Simulation summary

## PbV2BaO6 (P4/mmm, #123)
PBEsol results
remark: doubtful
cell volume (10 atoms): 116.2 Å³

## Sn3Sc2N4 (P-3m1, #164)
SevenNet-0 (machine-learned potential) results
cell volume (9 atoms): 135.8 Å³
volume per atom: 15.09 Å³

## SnTl2Li2Te4 (Fmm2, #42)
r2SCAN+rVV10 results
cell volume: 1090 Å³
number of atoms in the cell: 36
volume per atom: 30.29 Å³

## LaAl4 (I4/mmm)
LDA results
cell volume (Z = 2): 202.8 Å³

## Ca5Bi2O2 (P4/mmm)
optB86b-vdW results
cell volume: 214.2 Å³
number of atoms in the cell: 9

## Cu2MgY2 (P4/mbm, #127)
r2SCAN results
cell volume (10 atoms): 215.5 Å³

## BiLiS2 (I4_1/amd, #141)
r2SCAN+rVV10 results
cell volume: 340.5 Å³
number of atoms in the cell: 16

## ScSbO3 (R3m)
PBE0 results
cell volume (hexagonal axes, Z = 3): 222.8 Å³